Calculated properties

Mn6ZnGaN2 (Fm-3m) / r2SCAN (remark: the magnetic order is undecided) / net moment: 0.00 μB per formula unit
Ta3GaO9 (Pmc21, orthorhombic) / r2SCAN / net magnetic moment: 0.00 μB/formula unit